Computed values

formula  space group  method  remark  undoped thermopower S at room temperature with relaxation time inversely proportional to the DOS [μV K⁻¹]  undoped thermopower S at 600 K with relaxation time inversely proportional to the DOS [μV K⁻¹]  undoped thermopower S at 900 K with relaxation time inversely proportional to the DOS [μV K⁻¹]
SrMgSn  Pnma, orthorhombic  r²SCAN + spin-orbit coupling  The undoped crystal's own electrons and holes change the coefficient by 10 μV/K or more up to 10¹⁹ per cm³ at 300 K, up to 10²⁰ at 600 K and up to 10²⁰ at 900 K, and the second set's often at heavier doping and lower temperature too. Those values, of which some even have their sign reversed, hang on the overlap, and on giving electrons and holes the same relaxation time. r2SCAN can close a real gap. HSE06 gives these bands no gap  39  26  28
NiN2Se2  C2/m  r²SCAN + spin-orbit coupling  The undoped crystal's own electrons and holes change the coefficient by 10 μV/K or more up to 10²⁰ per cm³ at 300 K, up to 10²⁰ at 600 K and up to 10²⁰ at 900 K, and the second set's often at heavier doping and lower temperature too. Those values, of which some even have their sign reversed, hang on the gap, and on giving electrons and holes the same relaxation time. r2SCAN usually makes a gap too narrow. HSE06 gives these bands a gap of 0.30 eV  127  88  59